[HSE06 with spin–orbit coupling] TlHgCl3 in Pnma, no. 62, mobile holes (h⁺): thermoelectric power (TEP) at 900 K with doping of 1e+18 per cubic centimetre = 727 uV/K, thermoelectric power (TEP) at 900 K with doping of 1e+19 per cubic centimetre = 528 uV/K, thermoelectric power (TEP) at 900 K with doping of 1e+20 per cubic centimetre = 331 uV/K, thermoelectric power (TEP) at 900 K with doping of 1e+21 per cubic centimetre = 138 uV/K
[HSE06 with spin–orbit coupling] NiAs-type BaO, mobile holes (h⁺): thermoelectric power (TEP) at 900 K with doping of 1e+18 per cubic centimetre = 852 uV/K, thermoelectric power (TEP) at 900 K with doping of 1e+19 per cubic centimetre = 654 uV/K, thermoelectric power (TEP) at 900 K with doping of 1e+20 per cubic centimetre = 456 uV/K, thermoelectric power (TEP) at 900 K with doping of 1e+21 per cubic centimetre = 262 uV/K